First-principles data

With r2SCAN, we obtain for Cr₂AgKO₇ in Pnma a mean Bader basin volume (K) of 19.4 Å³, a mean Bader basin volume (Ag) of 17.9 Å³, a mean Bader basin volume (Cr) of 7.3 Å³ and a mean Bader basin volume (O) of 16.1 Å³.
Calculations on La₃SeS₂ in P3̄m1 with r2SCAN+rVV10 yield a bulk modulus of 83 GPa.
Calculations on Al2Si2O7 in C2/m with r2SCAN yield a distance to the next valence band of 0.00 eV.
With r2SCAN, we obtain for ScNa₃Sb₂S₆ in C2/m a calculated least direct gap of 1.89 eV and a calculated band gap with spin-orbit coupling of 1.64 eV.
With MS-PBEl, we obtain for Pt₂P₃N in P2₁ a formation energy of -0.33 eV per atom.
Calculations on ZnGa2SiN4 in I-42m (temperature: 300, grain: 20, mass of: Si, mass: 72.6) with Boltzmann equation in r2SCAN, with Si's mass set to 72.6 yield a share of the lattice thermal conductivity that is tunnelling between modes at 300 K by the Boltzmann equation in r2SCAN, with one element's mass changed of 0.24 %, a share of the heat-carrying phonons' scattering that is by four-phonon collisions at 300 K by the Boltzmann equation in r2SCAN, with one element's mass changed of 3.1 %, a free path beyond which half of the heat is carried at 300 K by the Boltzmann equation in r2SCAN, with one element's mass changed of 359.7 nm, a lattice thermal conductivity along a at 300 K by the Boltzmann equation in r2SCAN, with one element's mass changed of 79.50 W/(m K), a lattice thermal conductivity along b at 300 K by the Boltzmann equation in r2SCAN, with one element's mass changed of 79.50 W/(m K) and a lattice thermal conductivity along c at 300 K by the Boltzmann equation in r2SCAN, with one element's mass changed of 87.46 W/(m K).
With PET-MAD-S 1.6 (machine-learned potential), we obtain for Ba4SnCl10 in I4/m a lowest optical phonon at the zone centre (negative if imaginary) of -25.49 cm⁻¹.
With r2SCAN, we obtain for ZnTiZr₄ in Cmmm a net magnetic moment of 0.48 μB per atom.